First-principles data

hexagonal Hf₃ZnC₂ (P6₃/mmc)
functional: r²SCAN
unit cell volume: 181.0 Å³
number of atoms in the cell: 12
volume per atom: 15.08 Å³

orthorhombic selenium (Se) (Pbam)
functional: PBE+D2
unit cell volume: 89.24 Å³
number of atoms in the cell: 4

orthorhombic BeHg₄S₂Se₃ (Imm2)
functional: SevenNet-0 (machine-learned potential)
unit cell volume: 521.0 Å³
number of formula units Z: 2

orthorhombic HgZn₃Te₄ (Amm2)
functional: LDA
unit cell volume: 462.5 Å³
number of formula units Z: 2

tetragonal Re₂AlSi₂ (I4/mmm)
functional: r²SCAN
unit cell volume (Z = 2): 133.3 Å³
volume per atom: 13.33 Å³

α-Sn (Fd-3m)
functional: PBE
unit cell volume: 294.6 Å³
number of atoms in the cell: 8

tetragonal Sr₂GaCrPO₃ (P4/nmm)
functional: r²SCAN
unit cell volume (16 atoms): 241.6 Å³
volume per atom: 15.10 Å³

tetragonal MoSiC₂ (P4̄m2)
functional: MACE-MPA-0 (machine-learned potential)
unit cell volume (4 atoms): 46.21 Å³
volume per atom: 11.55 Å³

orthorhombic Tl₂Cu₂SnS₄ (Ibam)
functional: r²SCAN
unit cell volume (Z = 4): 828.4 Å³

tetragonal TaRhNiCu (I4̄m2)
functional: PBEsol
unit cell volume (Z = 2): 104.7 Å³

monoclinic MnRuIr₄ (P2/m)
functional: PET-OMat-S (machine-learned potential)
unit cell volume: 84.32 Å³
number of atoms in the cell: 6

rhombohedral cadmium metastannate (CdSnO₃) (R32)
functional: PBEsol
unit cell volume (hexagonal axes): 388.9 Å³
number of atoms in the cell: 30

cubic platinum diselenide (PtSe₂) (Pa3̄)
functional: HSE06
unit cell volume: 232.2 Å³
number of atoms in the cell: 12

SrYAuSe3 (Cmcm)
functional: PBEsol
unit cell volume: 587.0 Å³
number of atoms in the cell: 24

Au (Fm-3m)
functional: PBEsol
unit cell volume: 69.09 Å³
number of atoms in the cell: 4
volume per atom: 17.27 Å³

rhombohedral MgHg₃S₃Se (R3m)
functional: PET-MAD-S 1.6 (machine-learned potential)
unit cell volume (hexagonal axes): 626.9 Å³
number of formula units Z: 3
volume per atom: 26.12 Å³

monoclinic RaVHO₂ (C2/m)
functional: r²SCAN+U+rVV10
unit cell volume (Z = 6): 412.2 Å³
volume per atom: 13.74 Å³

triclinic Li₂C₂O₄·10H₂O (P1̄)
functional: r²SCAN+rVV10
unit cell volume: 296.4 Å³
number of atoms in the cell: 38

cubic Pt₇Ni (Fm3̄m)
functional: r²SCAN+rVV10
unit cell volume (Z = 4): 469.8 Å³

tetragonal Ba₃Y₂Mn₄O₁₁ (I4/mmm)
functional: r²SCAN
unit cell volume: 545.6 Å³
number of atoms in the cell: 40
volume per atom: 13.64 Å³

cubic ScIr₂Cd (Fm3̄m)
functional: optB88-vdW
unit cell volume (Z = 4): 266.6 Å³

monoclinic Mg₃Ni₂O₆ (C2)
functional: r²SCAN
unit cell volume: 420.6 Å³
number of atoms in the cell: 44

tetragonal Ti₃NbZn₂ (P4/mmm)
functional: HSEsol
unit cell volume (6 atoms): 94.57 Å³

monoclinic LiNb₂O₅ (P2/m)
functional: PBEsol
unit cell volume (8 atoms): 96.18 Å³